With r2SCAN, we obtain for Ca1 Ga1 Pt1 Sn1 in Cmc2$_{1}$ a DOS(E$_{F}$) of 0.27 per eV per atom.